First-principles data

HSE06 predicts that Ag(O<sub>2</sub>)F in Cmcm, orthorhombic has an optical dielectric constant of 3.34, a refractive index of 1.83, a linear birefringence of 0.168, a sub-gap reflectivity R of 0.086 and a high-frequency polarizability α<sub>∞</sub> of 5.43 Å³ per formula unit.

r²SCAN with HSE06 band edges predicts that largely disordered Lu<sub>3</sub>Pt deposited on a-HfSiO<sub>4</sub>, interfacial oxygen 4.5 nm⁻² (remark: a learned potential made the glass; doubtful) has an E<sub>F</sub> − E<sub>v</sub> at the interface of 5.133 eV.